DFT results

Within r2SCAN+rVV10, the 119Sn Mössbauer spectrum of In3SnBr5 [P212121] is found to have a Sn IS vs. CaSnO₃ or SnO₂ of 3.96 mm/s, a quadrupole splitting ΔEQ of Sn of 0.37 mm/s, a principal EFG component Vzz at the Sn site of -4.22 ×10²¹ V/m² and an EFG asymmetry parameter η at the Sn site of 0.64.